First-principles data

## BiYO4 (C2/c), T = 600 K
r2SCAN meta-GGA results
median MFP of heat-carrying phonons: 7.8 nm
v_median of heat-carrying phonons: 2.6 km/s
median phonon lifetime (heat-carrying modes): 2.9 ps

## Ni2Rb2TeO6 (C2/m), T = 300 K
r2SCAN+U results
median MFP of heat-carrying phonons: 10 nm
v_median of heat-carrying phonons: 2.7 km/s
median phonon lifetime (heat-carrying modes): 3.1 ps

## AlGa3Sb4 (P-43m), T = 300 K
r2SCAN+rVV10 results
median MFP of heat-carrying phonons: 940 nm
v_median of heat-carrying phonons: 2.4 km/s
median phonon lifetime (heat-carrying modes): 460 ps

## Na2MnSiO4 (sodium manganese orthosilicate) (Pc), T = 300 K
r2SCAN+U results
median MFP of heat-carrying phonons: 42 nm
v_median of heat-carrying phonons: 3.1 km/s
median phonon lifetime (heat-carrying modes): 12 ps

## CrSbO4 (chromium antimonate) (Cmmm), T = 600 K
r2SCAN+U results
median MFP of heat-carrying phonons: 36 nm
v_median of heat-carrying phonons: 4.2 km/s
median phonon lifetime (heat-carrying modes): 8.0 ps

## YMgGaS4 (Imma), at 600 K
r2SCAN meta-GGA results
median MFP of heat-carrying phonons: 35 nm
v_median of heat-carrying phonons: 3.0 km/s
median phonon lifetime (heat-carrying modes): 11 ps

## VBaN2 (Cmce), T = 300 K
r2SCAN meta-GGA results
median MFP of heat-carrying phonons: 9.7 nm
v_median of heat-carrying phonons: 2.5 km/s
median phonon lifetime (heat-carrying modes): 5.4 ps

## V2O3F (Amm2), T = 600 K
r2SCAN+U results
median MFP of heat-carrying phonons: 9.8 nm
v_median of heat-carrying phonons: 4.0 km/s
median phonon lifetime (heat-carrying modes): 2.2 ps

## Zn2SiO4-III (Pnma), at 600 K
r2SCAN meta-GGA results
median MFP of heat-carrying phonons: 46 nm
v_median of heat-carrying phonons: 2.8 km/s
median phonon lifetime (heat-carrying modes): 16 ps

## NaFeO2 (sodium ferrite) (Pna21), T = 300 K
r2SCAN+U results
median MFP of heat-carrying phonons: 42 nm
v_median of heat-carrying phonons: 2.8 km/s
median phonon lifetime (heat-carrying modes): 13 ps

## BTe (R-3m), at 300 K
r2SCAN+rVV10 results
median MFP of heat-carrying phonons: 150 nm
v_median of heat-carrying phonons: 2.5 km/s
median phonon lifetime (heat-carrying modes): 50 ps

## Zn2TiO4 (Fd-3m), at 600 K
r2SCAN meta-GGA results
median MFP of heat-carrying phonons: 27 nm
v_median of heat-carrying phonons: 3.5 km/s
median phonon lifetime (heat-carrying modes): 5.2 ps

## CdHg2Te3 (Cc), T = 300 K
r2SCAN+rVV10 results
median MFP of heat-carrying phonons: 14 nm
v_median of heat-carrying phonons: 1.3 km/s
median phonon lifetime (heat-carrying modes): 13 ps

## ZrScCuSe4 (Imma), T = 300 K
r2SCAN meta-GGA results
median MFP of heat-carrying phonons: 70 nm
v_median of heat-carrying phonons: 2.2 km/s
median phonon lifetime (heat-carrying modes): 26 ps

## Eu2TiO5 (Pnma), at 300 K
r2SCAN meta-GGA results
median MFP of heat-carrying phonons: 62 nm
v_median of heat-carrying phonons: 3.0 km/s
median phonon lifetime (heat-carrying modes): 19 ps

## LaLi3As2 (P-3m1), T = 600 K
r2SCAN meta-GGA results
median MFP of heat-carrying phonons: 9.9 nm
v_median of heat-carrying phonons: 2.7 km/s
median phonon lifetime (heat-carrying modes): 3.9 ps